Crystal	Symmetry	Method	Remark	Result
cubic boron antimonide	-	r²SCAN+D4	-	volume of the conventional unit cell (8 atoms) 143.1 Å³
MnP-type platinum monogermanide	Pnma, #62	r²SCAN	-	conventional cell volume (8 atoms) 131.3 Å³; volume per atom 16.41 Å³
intermetallic PdPtGaAl	P4mm, #99	GGA-PBE	-	volume of the conventional unit cell 60.10 Å³; number of atoms in the cell 4
intermetallic Nb₂Co₃Cu	R3̄m, #166	HSE06	doubtful: the cells may be in different spin or electronic states, so their differences needn't come from the stated change	volume of the unit cell (hexagonal axes) 227.1 Å³; number of formula units Z 3
indium gallium sulfide (InGaS₂)	P6₃mc, #186	r²SCAN+rVV10	-	unit cell volume 191.2 Å³; number of atoms in the cell 8
vanadium tungsten carbide (V₂W₃C₅)	Amm2, #38	GGA-PBEsol	-	conventional cell volume (20 atoms) 196.0 Å³
tin molybdenum sulfide (SnMoS₄)	Cm, #8	LDA	-	cell volume V (12 atoms) 227.6 Å³
S₄Se₂Sn₂Ti	C2/m, #12	r²SCAN+rVV10	-	unit cell volume 416.1 Å³; number of atoms in the cell 18; volume per atom 23.12 Å³
potassium metasilicate	P2₁/c, #14	vdW-DF3-opt2	-	volume of the unit cell 1192 Å³; number of formula units Z 12
lithium strontium bismuth oxide (LiSr₂BiO)	P4/mmm, #123	PBEsol+D3(BJ)	-	volume of the unit cell 111.9 Å³; number of atoms in the cell 5
GeSi	Cm, #8	optB88-vdW	-	unit-cell volume (12 atoms) 265.9 Å³
RhSn2	I4/mcm	WC	-	unit cell volume (12 atoms) 238.4 Å³
wolframite-type magnesium molybdate	P2/c, #13	HSE06	-	unit cell volume (Z = 2) 130.2 Å³
nickel oxide (Ni₃O₄)	Fd3̄m, #227	PET-OMat-S (machine-learned potential)	-	unit-cell volume (56 atoms) 574.0 Å³
Ge₄O₈SnW	P2/m, #10	GGA-PBE	-	unit cell volume (Z = 1) 203.8 Å³
strontium manganese molybdenum oxide (Sr₄Mn₂Mo₂O₁₁)	P1, #1	r²SCAN+U	-	unit cell volume (19 atoms) 262.6 Å³; volume per atom 13.82 Å³